First-principles data

rhombohedral Zr3Ir4 (R-3, no. 148); r²SCAN; N(E_F) with SOC 0.66 per eV per atom; cohesion energy calculated with SO coupling 6.88 eV per atom